At the r2SCAN meta-GGA level, PtIrRh (P3m1) shows a states at the Fermi level per eV per atom of its element (Rh 4d) of 1.50, a states at the Fermi level per eV per atom of its element (Ir 5d) of 1.16 and a states at the Fermi level per eV per atom of its element (Pt 5d) of 1.10.

According to r2SCAN+rVV10, Sn2PbPo3 (Immm) has a states at the Fermi level per eV per atom of its element (Pb 6s) of 0.001, a states at the Fermi level per eV per atom of its element (Pb 6p) of 0.008, a states at the Fermi level per eV per atom of its element (Sn 5s) of 0.003, a states at the Fermi level per eV per atom of its element (Sn 5p) of 0.008 and a states at the Fermi level per eV per atom of its element (Po 6p) of 0.006.

At the r2SCAN meta-GGA level, GaAg7 (Fm-3m) shows a states at the Fermi level per eV per atom of its element (Ag 4d) of 0.039, a states at the Fermi level per eV per atom of its element (Ga 4s) of 0.085 and a states at the Fermi level per eV per atom of its element (Ga 4p) of 0.48.

According to r2SCAN meta-GGA, Sn3Co2Y3 (Cmcm) has a states at the Fermi level per eV per atom of its element (Y 4d) of 0.45, a states at the Fermi level per eV per atom of its element (Co 3d) of 0.82, a states at the Fermi level per eV per atom of its element (Sn 5s) of 0.015 and a states at the Fermi level per eV per atom of its element (Sn 5p) of 0.24.

At the r2SCAN meta-GGA level, Hf6ZrAl (Amm2) shows a states at the Fermi level per eV per atom of its element (Hf 5d) of 0.87, a states at the Fermi level per eV per atom of its element (Zr 4d) of 0.84 and a states at the Fermi level per eV per atom of its element (Al 3p) of 0.28.

According to r2SCAN meta-GGA, Y4ZrCo5 (P4/mmm) has a states at the Fermi level per eV per atom of its element (Y 4d) of 0.39, a states at the Fermi level per eV per atom of its element (Zr 4d) of 0.40 and a states at the Fermi level per eV per atom of its element (Co 3d) of 0.21.

At the r2SCAN meta-GGA level, Mg2Tb Laves phase shows a states at the Fermi level per eV per atom of its element (Tb 5d) of 1.82.

According to r2SCAN meta-GGA, Ga3Mg2Y (P-3m1) has a states at the Fermi level per eV per atom of its element (Y 4d) of 0.62, a states at the Fermi level per eV per atom of its element (Ga 4s) of 0.10 and a states at the Fermi level per eV per atom of its element (Ga 4p) of 0.44.

According to r2SCAN meta-GGA, ZnAg4 (I4/m) has a states at the Fermi level per eV per atom of its element (Ag 4d) of 0.038 and a states at the Fermi level per eV per atom of its element (Zn 3d) of 0.005.

According to r2SCAN meta-GGA, NiCo2 (C2/m) has a states at the Fermi level per eV per atom of its element (Co 3d) of 0.78 and a states at the Fermi level per eV per atom of its element (Ni 3d) of 0.68.

At the r2SCAN meta-GGA level, Pt3BaGe2 (C2/m) shows a states at the Fermi level per eV per atom of its element (Ba 5d) of 0.30, a states at the Fermi level per eV per atom of its element (Pt 5d) of 0.34, a states at the Fermi level per eV per atom of its element (Ge 4s) of 0.040 and a states at the Fermi level per eV per atom of its element (Ge 4p) of 0.38.

According to r2SCAN meta-GGA, Au2NiLa (Cmcm) has a states at the Fermi level per eV per atom of its element (La 5d) of 0.58, a states at the Fermi level per eV per atom of its element (La 4f) of 0.089, a states at the Fermi level per eV per atom of its element (Ni 3d) of 0.60 and a states at the Fermi level per eV per atom of its element (Au 5d) of 0.071.

At the r2SCAN meta-GGA level, perovskite SrIrO3 (Pnma) shows a states at the Fermi level per eV per atom of its element (Sr 4d) of 0.042, a states at the Fermi level per eV per atom of its element (Ir 5d) of 1.18 and a states at the Fermi level per eV per atom of its element (O 2p) of 0.24.

At the r2SCAN+rVV10 level, Pd4InSb12 (Im-3) shows a states at the Fermi level per eV per atom of its element (Pd 4d) of 0.38, a states at the Fermi level per eV per atom of its element (In 5s) of 0.040, a states at the Fermi level per eV per atom of its element (In 5p) of 0.54, a states at the Fermi level per eV per atom of its element (Sb 5s) of 0.11 and a states at the Fermi level per eV per atom of its element (Sb 5p) of 0.45.

At the r2SCAN+rVV10 level, Au2InSnBi (C2/m) shows a states at the Fermi level per eV per atom of its element (Bi 6p) of 0.57.

At the r2SCAN meta-GGA level, Zn4CuPt2Ba (R-3m) shows a states at the Fermi level per eV per atom of its element (Ba 5d) of 1.33, a states at the Fermi level per eV per atom of its element (Pt 5d) of 0.31, a states at the Fermi level per eV per atom of its element (Cu 3d) of 0.071 and a states at the Fermi level per eV per atom of its element (Zn 3d) of 0.010.

According to r2SCAN meta-GGA, AlAuNiNb (P4mm) has a states at the Fermi level per eV per atom of its element (Nb 4d) of 1.35, a states at the Fermi level per eV per atom of its element (Ni 3d) of 0.84, a states at the Fermi level per eV per atom of its element (Au 5d) of 0.14 and a states at the Fermi level per eV per atom of its element (Al 3p) of 0.31.

At the r2SCAN+U level, FeBi3Ba4O12 (Im-3m) shows a states at the Fermi level per eV per atom of its element (Ba 5d) of 0.002, a states at the Fermi level per eV per atom of its element (Bi 6s) of 0.18, a states at the Fermi level per eV per atom of its element (Bi 6p) of 0.035, a states at the Fermi level per eV per atom of its element (Fe 3d) of 0.19 and a states at the Fermi level per eV per atom of its element (O 2p) of 0.10.

According to r2SCAN meta-GGA, Hf2MoIr (P4/mmm) has a states at the Fermi level per eV per atom of its element (Hf 5d) of 0.32, a states at the Fermi level per eV per atom of its element (Mo 4d) of 1.24 and a states at the Fermi level per eV per atom of its element (Ir 5d) of 0.41.

At the r2SCAN meta-GGA level, Sn2AuPt (P-3m1) shows a states at the Fermi level per eV per atom of its element (Pt 5d) of 0.40, a states at the Fermi level per eV per atom of its element (Au 5d) of 0.19, a states at the Fermi level per eV per atom of its element (Sn 5s) of 0.10 and a states at the Fermi level per eV per atom of its element (Sn 5p) of 0.42.

According to r2SCAN meta-GGA, Ce2ReAl3 (P63/mmc) has a states at the Fermi level per eV per atom of its element (Ce 5d) of 0.38, a states at the Fermi level per eV per atom of its element (Ce 4f) of 1.26, a states at the Fermi level per eV per atom of its element (Re 5d) of 0.38 and a states at the Fermi level per eV per atom of its element (Al 3p) of 0.12.

At the r2SCAN+rVV10 level, Tl2PuSnS4 (P2/m) shows a states at the Fermi level per eV per atom of its element (Tl 6s) of 0.008, a states at the Fermi level per eV per atom of its element (Tl 6p) of 0.022, a states at the Fermi level per eV per atom of its element (Pu 6d) of 0.027, a states at the Fermi level per eV per atom of its element (Pu 5f) of 1.29, a states at the Fermi level per eV per atom of its element (Sn 5s) of 0.070 and a states at the Fermi level per eV per atom of its element (Sn 5p) of 0.006.

At the r2SCAN meta-GGA level, LaIn (Cmcm) shows a states at the Fermi level per eV per atom of its element (La 5d) of 0.52, a states at the Fermi level per eV per atom of its element (La 4f) of 0.061, a states at the Fermi level per eV per atom of its element (In 5s) of 0.026 and a states at the Fermi level per eV per atom of its element (In 5p) of 0.19.

According to r2SCAN meta-GGA, Ba4Mg3Zn2 (C2/m) has a states at the Fermi level per eV per atom of its element (Ba 5d) of 0.91 and a states at the Fermi level per eV per atom of its element (Zn 3d) of 0.004.